With r2SCAN+rVV10, we obtain for Ag2HgGeSe4 [#121] a volume of the unit cell of 417.9 Å³ and a number of formula units Z of 2.

With PET-OMAD-S+D3(BJ) (machine-learned potential), we obtain for MgV2O2F8 [#12] a volume of the unit cell of 362.2 Å³ and a number of formula units Z of 2.

With GGA-PBEsol, we obtain for Sc3Al2N5 [#12] a volume of the unit cell of 201.5 Å³ and a number of formula units Z of 2.

Calculations on GeTiO4 [#65] with DFT-LDA yield a volume of the unit cell of 115.4 Å³ and a number of formula units Z of 2.

With GGA-PBE, we obtain for K5RbS6 [#38] a volume of the unit cell of 772.8 Å³ and a number of formula units Z of 2.

With EAM (force field), we obtain for Ta4Pd [#69] (remark: doubtful: it relaxed to a cell whose proportions differ from the given one's by over 8%) a volume of the unit cell (Z = 4) of 354.4 Å³.

With GGA-PBE, we obtain for hexagonal close-packed yttrium a volume of the unit cell of 65.65 Å³ and a number of atoms in the cell of 2.

With Tersoff (force field), we obtain for SiGe [Cm] a volume of the unit cell of 255.3 Å³ and a number of formula units Z of 6.

With GGA-PBEsol, we obtain for Ni6CoPt [#187] a volume of the unit cell (8 atoms) of 88.81 Å³.

Calculations on HgBe3S3Se [#156] with GGA-PBE yield a volume of the unit cell (8 atoms) of 141.9 Å³.

Calculations on In2Al3AsSb4 [Imm2] with MACE-MPA-0 (machine-learned potential) yield a volume of the unit cell of 617.1 Å³ and a number of formula units Z of 2.

Calculations on PbCdS2 [Cm] with r²SCAN yield a volume of the unit cell of 410.7 Å³, a number of formula units Z of 4 and a volume per atom of 25.67 Å³.

Calculations on Sr3LaCr2Mo2O12 [Pm] with r²SCAN yield a volume of the unit cell of 240.8 Å³ and a number of atoms in the cell of 20.

Calculations on In4N3P [#156] with r²SCAN yield a volume of the unit cell (Z = 1) of 142.3 Å³ and a volume per atom of 17.79 Å³.

Calculations on Na3GeTe3 [#14] with r2SCAN+rVV10 yield a volume of the unit cell (28 atoms) of 871.1 Å³.

With MACE-MPA-0 (machine-learned potential), we obtain for Be3ZnO4 [#6] a volume of the unit cell of 66.53 Å³, a number of formula units Z of 1 and a volume per atom of 8.316 Å³.

Calculations on tellurium disulfide (TeS2) [#5] with PET-MAD-S 1.6+D3(BJ) (machine-learned potential) (remark: doubtful: it relaxed to a cell whose proportions differ from the given one's by over 8%) yield a volume of the unit cell (6 atoms) of 155.3 Å³.

With vdW-DF3-opt2, we obtain for titania (TiO2) [#33] a volume of the unit cell (12 atoms) of 289.8 Å³.

Calculations on AuAlPBr [R3m] with PBE+D3(BJ) yield a volume of the unit cell (hexagonal axes) of 241.5 Å³ and a number of atoms in the cell of 12.

With GGA-PBEsol, we obtain for Ti2Al3InN6 [P1] a volume of the unit cell of 140.8 Å³ and a number of atoms in the cell of 12.

Calculations on Pb3SnSe4 [#12] with HISS yield a volume of the unit cell (Z = 2) of 457.7 Å³ and a volume per atom of 28.61 Å³.

Calculations on Ga3AlSbP2N [#25] with GGA-PBEsol yield a volume of the unit cell (Z = 1) of 150.3 Å³ and a volume per atom of 18.79 Å³.

With r2SCAN+rVV10, we obtain for ZnSn3Sb2 [#119] a volume of the unit cell of 388.0 Å³ and a number of formula units Z of 2.

With HSE06+D3, we obtain for C16H12O2 [P21] a volume of the unit cell of 588.6 Å³, a number of formula units Z of 2 and a volume per atom of 9.810 Å³.

Calculations on CsPt2Si2 [I4/mmm] with r²SCAN yield a volume of the unit cell of 250.0 Å³ and a number of atoms in the cell of 10.

With r²SCAN, we obtain for KP4N7 [#62] a volume of the unit cell (48 atoms) of 565.0 Å³.

Calculations on Sr3Cd2SnGe [Imm2] with r²SCAN yield a volume of the unit cell of 449.4 Å³, a number of atoms in the cell of 14 and a volume per atom of 32.10 Å³.

With PET-OMat-S (machine-learned potential), we obtain for Mg5ZrPd3Zn3 [Imm2] a volume of the unit cell of 415.5 Å³ and a number of atoms in the cell of 24.

Calculations on HfNF [#216] with PET-MAD-S 1.6+D3(BJ) (machine-learned potential) yield a volume of the unit cell (Z = 4) of 134.6 Å³.

With r²SCAN, we obtain for Ti2Ni3Pt4 [C2/m] a volume of the unit cell (Z = 2) of 245.7 Å³.

Calculations on Cs2ThCl6 [#164] with r2SCAN+rVV10 yield a volume of the unit cell (Z = 1) of 294.1 Å³.

With SevenNet-l3i5 (machine-learned potential), we obtain for zirconium oxide (ZrO2) [#29] a volume of the unit cell of 141.7 Å³ and a number of formula units Z of 4.